Simulation summary

tetragonal CaMnGe (space group P4/nmm, no. 129) | r2SCAN | mean phonon frequency (Ca) 168 cm-1 | mean phonon frequency (Mn) 169 cm-1 | mean phonon frequency (Ge) 150 cm-1
BaAu2SiTe4 (space group I222) | r²SCAN+rVV10 | mean phonon frequency (Ba) 66 cm-1 | mean phonon frequency (Au) 64 cm-1 | mean phonon frequency (Si) 319 cm-1 | mean phonon frequency (Te) 105 cm-1
cubic CaCu₃Sn₄O₁₂ (space group Im-3, no. 204) | r2SCAN | mean phonon frequency (Ca) 156 cm-1 | mean phonon frequency (Cu) 213 cm-1 | mean phonon frequency (Sn) 216 cm-1 | mean phonon frequency (O) 445 cm-1
monoclinic BiCo₂BP₂O₁₀ (space group P2₁/m, no. 11) | r²SCAN+U | mean phonon frequency (Bi) 106 cm-1 | mean phonon frequency (Co) 200 cm-1 | mean phonon frequency (B) 813 cm-1 | mean phonon frequency (P) 647 cm-1 | mean phonon frequency (O) 525 cm-1
melilite-type Gd₂Be₂GeO₇ | r2SCAN | mean phonon frequency (Gd) 134 cm-1 | mean phonon frequency (Be) 681 cm-1 | mean phonon frequency (Ge) 313 cm-1 | mean phonon frequency (O) 471 cm-1
monoclinic BiCuO₂ (space group P2₁/m, no. 11) | r²SCAN+rVV10 | mean phonon frequency (Bi) 105 cm-1 | mean phonon frequency (Cu) 174 cm-1 | mean phonon frequency (O) 398 cm-1
triclinic SrMgSn(PO₄)₂ (space group P-1, no. 2) | r2SCAN | mean phonon frequency (Sr) 125 cm-1 | mean phonon frequency (Mg) 340 cm-1 | mean phonon frequency (Sn) 127 cm-1 | mean phonon frequency (P) 637 cm-1 | mean phonon frequency (O) 490 cm-1
orthorhombic CeRhAs (space group Pnma, no. 62) | r2SCAN | mean phonon frequency (Ce) 104 cm-1 | mean phonon frequency (Rh) 115 cm-1 | mean phonon frequency (As) 164 cm-1
trigonal BaNi(PO₄)₂ (space group P-3, no. 147) | r²SCAN+U | mean phonon frequency (Ba) 91 cm-1 | mean phonon frequency (Ni) 362 cm-1 | mean phonon frequency (P) 610 cm-1 | mean phonon frequency (O) 510 cm-1
orthorhombic HfP₂S₆ (space group Fdd2, no. 43) | r²SCAN+rVV10 | mean phonon frequency (Hf) 111 cm-1 | mean phonon frequency (P) 412 cm-1 | mean phonon frequency (S) 250 cm-1
orthorhombic DySBr (space group Pmmn, no. 59) | r²SCAN+rVV10 | mean phonon frequency (Dy) 108 cm-1 | mean phonon frequency (S) 242 cm-1 | mean phonon frequency (Br) 104 cm-1
Ta2Co2AlSb (space group I-42d) | r2SCAN | mean phonon frequency (Ta) 143 cm-1 | mean phonon frequency (Co) 251 cm-1 | mean phonon frequency (Al) 317 cm-1 | mean phonon frequency (Sb) 176 cm-1
monoclinic TlV₃O₈ (space group P2₁/m, no. 11) | r2SCAN | mean phonon frequency (Tl) 37 cm-1 | mean phonon frequency (V) 363 cm-1 | mean phonon frequency (O) 444 cm-1
tetragonal MgRu₂O₆ (space group P4₂/mnm, no. 136) | r2SCAN | mean phonon frequency 400 cm-1 | Debye temperature of the mean phonon frequency 768 K | widest phonon gap 0 cm-1 | zero point energy 74.5 meV/atom | isochoric specific heat at 298 K 0.506 J/(g K)
tetragonal BaPb₂BrF₅ (space group P4/nmm, no. 129) | r2SCAN | mean phonon frequency (Ba) 94 cm-1 | mean phonon frequency (Pb) 84 cm-1 | mean phonon frequency (Br) 67 cm-1 | mean phonon frequency (F) 233 cm-1
Cs2PtTeO6 (space group P-3m1) | r2SCAN | mean phonon frequency (Cs) 54 cm-1 | mean phonon frequency (Pt) 190 cm-1 | mean phonon frequency (Te) 241 cm-1 | mean phonon frequency (O) 449 cm-1
Cs2NaCoF6 (space group C2/m) | r²SCAN+U | mean phonon frequency (Cs) 67 cm-1 | mean phonon frequency (Na) 207 cm-1 | mean phonon frequency (Co) 278 cm-1 | mean phonon frequency (F) 247 cm-1
Mg2Ga2Te2S3 (space group P-3m1) | r²SCAN+rVV10 | mean phonon frequency (Mg) 203 cm-1 | mean phonon frequency (Ga) 179 cm-1 | mean phonon frequency (Te) 115 cm-1 | mean phonon frequency (S) 222 cm-1
triclinic Ba₃Te₄O₁₁ (space group P-1, no. 2) | r2SCAN | mean phonon frequency (Ba) 99 cm-1 | mean phonon frequency (Te) 176 cm-1 | mean phonon frequency (O) 381 cm-1
alpha-BaAlF₅ | r2SCAN | mean phonon frequency (Ba) 101 cm-1 | mean phonon frequency (Al) 461 cm-1 | mean phonon frequency (F) 312 cm-1
KCo(HCO2)3 (space group C2/c) | r²SCAN+U | mean phonon frequency (K) 129 cm-1 | mean phonon frequency (Co) 197 cm-1 | mean phonon frequency (H) 1600 cm-1 | mean phonon frequency (C) 910 cm-1 | mean phonon frequency (O) 472 cm-1
trigonal La₂TeS₂ (space group P-3m1, no. 164) | r²SCAN+rVV10 | mean phonon frequency (La) 107 cm-1 | mean phonon frequency (Te) 89 cm-1 | mean phonon frequency (S) 227 cm-1
monoclinic SrBiF₇ (space group P2₁/m, no. 11) | r2SCAN | mean phonon frequency (Sr) 123 cm-1 | mean phonon frequency (Bi) 167 cm-1 | mean phonon frequency (F) 292 cm-1
orthorhombic AgScZrSe₄ (space group Imma, no. 74) | r²SCAN+rVV10 | mean phonon frequency (Ag) 90 cm-1 | mean phonon frequency (Sc) 195 cm-1 | mean phonon frequency (Zr) 140 cm-1 | mean phonon frequency (Se) 147 cm-1
CuInSe2 (space group I-42m) | r²SCAN+rVV10 | mean phonon frequency (Cu) 131 cm-1 | mean phonon frequency (In) 118 cm-1 | mean phonon frequency (Se) 149 cm-1
trigonal In₂Ga₄O₉ (space group P-3c1, no. 165) | r2SCAN | mean phonon frequency (In) 182 cm-1 | mean phonon frequency (Ga) 227 cm-1 | mean phonon frequency (O) 462 cm-1
cubic HgCd₃Te₄ (space group P-43m, no. 215) | r²SCAN+rVV10 | mean phonon frequency (Hg) 59 cm-1 | mean phonon frequency (Cd) 95 cm-1 | mean phonon frequency (Te) 108 cm-1
rhombohedral Sc₃Ti₅N₈ (space group R-3m, no. 166) | r2SCAN | mean phonon frequency (Sc) 304 cm-1 | mean phonon frequency (Ti) 253 cm-1 | mean phonon frequency (N) 518 cm-1
orthorhombic SrCo₃(PO₄)₃ (space group Imma, no. 74) | r²SCAN+U | mean phonon frequency (Sr) 122 cm-1 | mean phonon frequency (Co) 222 cm-1 | mean phonon frequency (P) 630 cm-1 | mean phonon frequency (O) 510 cm-1
tetragonal spinel Mn₃O₄ | r²SCAN+U | mean phonon frequency (Mn) 250 cm-1 | mean phonon frequency (O) 434 cm-1
rhombohedral Ba₃(AsO₄)₂ (space group R-3m, no. 166) | r2SCAN | mean phonon frequency (Ba) 98 cm-1 | mean phonon frequency (As) 328 cm-1 | mean phonon frequency (O) 415 cm-1
hexagonal Sc₆NiTe₂ (space group P-62m, no. 189) | r2SCAN | mean phonon frequency (Sc) 174 cm-1 | mean phonon frequency (Ni) 111 cm-1 | mean phonon frequency (Te) 114 cm-1